Simulation summary

| Formula | Space group | Case | Method | Remark | Result |
|---|---|---|---|---|---|
| tetragonal Y2CoPt3Ge4 | P-4m2, #115 | - | r2SCAN meta-GGA | - | per-atom electron population of the occupied Y(4d) states 2.0; E_F-referenced center of mass of the occupied Y 4d partial DOS -2.73 eV; per-atom electron population of the occupied Co(3d) states 7.8; E_F-referenced center of mass of the occupied Co 3d partial DOS -2.02 eV; per-atom electron population of the occupied Pt(5d) states 9.0; E_F-referenced center of mass of the occupied Pt 5d partial DOS -4.24 eV |
| monoclinic InTa(PO4)2(SO4) | Cc, #9 | Ta_{In} center, in the growth that favours it most | r²SCAN with HSE06 band edges | further charges may be stable | defect formation energy E^f for a mid-gap Fermi level -0.39 eV |
| orthorhombic Fe3Co4Ni5 | Pmm2, #25 | - | TPSS | - | net magnetization 1.5 μB/atom |
| MgS2 | Pnnm | - | GGA-PBEsol | - | average volume per atom 19 Å^3/atom |
| CuScTe2 | C2/m | at 300 K | r²SCAN+rVV10 | - | κ_L ∥ a (within one 100 nm grain) 1.4 W/m-K; lattice thermal conductivity along the b axis within a single 100 nm grain 2.1 W/m-K; κ_L along c in a single 100 nm grain 1.4 W/m-K |
| P4/nmm LaCuOS(102) with a Cmcm Sr2Ta2O7(010) overlayer | - | - | r²SCAN+rVV10 with HSE06 band edges | - | valence band lineup (Sr2Ta2O7 measured from LaCuOS) -3.22 eV; conduction band lineup (Sr2Ta2O7 measured from LaCuOS) -1.72 eV |
| Na2SiTeO6 | R3 | V substituting for Te, 1 in 4 | HSE06 hybrid DFT | - | unit cell dimension a 4.972 Å; unit-cell parameter c 15.84 Å; average distance from the dopant site to its 6 nearest neighbors 1.858 Å; atomic volume change ΔΩ/Ω_0 -0.985 % |
| trigonal Hf2ZrCN2 | P3m1, #156 | - | r2SCAN meta-GGA | - | lowest optical-branch frequency at the BZ center (negative for an imaginary mode) 98.76 cm^-1 |